Task: estimate the r²SCAN result for AlTiTaN₄ (space group Pmma).
Answer: computed band gap 0.00 eV

Q: What does r²SCAN give for double perovskite Sr₂CdTeO₆?
A: The conduction-band Fröhlich electron–phonon coupling constant is 1.97, the stabilisation energy of the electron polaron is 109 meV, the electron polaron mass is 0.60 m0, the Fröhlich polaron coupling constant for holes is 5.52 and the mean polar LO phonon energy is 54 meV.

Task: estimate the r2SCAN+rVV10 result for a monoclinic TaS₃(10-1)/rhombohedral CdCl₂(0001) junction.
Answer: minimum interfacial distance 3.36 Å and interfacial dipole shift 0.03 eV

Task: estimate the r²SCAN result for MnRu₄Al₅ (space group P4/mmm).
Answer: (ρλ)_max (worst transport axis) 22.7 ×10⁻¹⁶ Ω m²

Task: estimate the HSE06 with spin–orbit coupling result for p-type transport in orthorhombic cesium aluminum hydride (remark: The holes are so heavy that they may hop rather than move in bands, which the calculation assumes).
Answer: maximum power factor per unit relaxation time (PF/τ) at 300 K 17 ×10¹⁰ W/(m K² s), maximum power factor per unit relaxation time (PF/τ) at 600 K 18 ×10¹⁰ W/(m K² s) and maximum power factor per unit relaxation time (PF/τ) at 900 K 18 ×10¹⁰ W/(m K² s)

Q: What does MS-PBEl give for Au₄AgGa (space group Cmmm)?
A: The formation energy is -0.09 eV/atom.

Task: estimate the HSE06 result for Sr4PbTe5 (space group I4/m).
Answer: computed band gap 2.39 eV

Q: What does PBEsol give for ordered Sr₀.₂₅Ca₀.₇₅S (space group P4/mmm)?
A: The softest optical mode frequency at q = 0 (negative if unstable) is 73.04 1/cm, the mean high-frequency relative permittivity is 5.121, the average lattice thermal conductivity at 300 K is 10.88 W/m·K, the basal-plane (⊥ c) lattice thermal conductivity at T = 300 K is 12.72 W/m·K, the κL along the c axis at 300 K is 7.179 W/m·K and the direction-averaged lattice contribution to the thermal conductivity at 300 K with every element isotopically pure is 11.16 W/m·K.

Task: estimate the HISS result for TiWMo₂Si₈ (space group P4/mmm).
Answer: softest optical mode frequency at q = 0 (negative if unstable) 114.9 1/cm

Q: What does r²SCAN give for thallium hexafluoroarsenate (space group R-3)?
A: The second-order elastic constant C11 is 36.1 GPa, the second-order elastic constant C12 is 12.6 GPa, the second-order elastic constant C13 is 10.5 GPa, the second-order elastic constant C33 is 42.2 GPa, the second-order elastic constant C44 is 4.3 GPa and the second-order elastic constant C14 is 1.7 GPa.

Task: estimate the r²SCAN result for W4Cr3 (space group P6/mmm).
Answer: imaginary part of the interband dielectric function at 0.5 eV 90, imaginary part of the interband dielectric function at 0.75 eV 60, imaginary part of the interband dielectric function at 1 eV 54, imaginary part of the interband dielectric function at 1.25 eV 48, imaginary part of the interband dielectric function at 1.5 eV 34 and imaginary part of the interband dielectric function at 2 eV 29

Q: What does HSE06 give for HoAlTeO₆ (space group P-31c) (remark: 4f levels left out)?
A: The computed lowest direct bandgap is 5.70 eV, the computed band-gap energy (incl. SOC) is 5.58 eV and the computed minimum vertical band gap in the presence of SOC is 5.70 eV.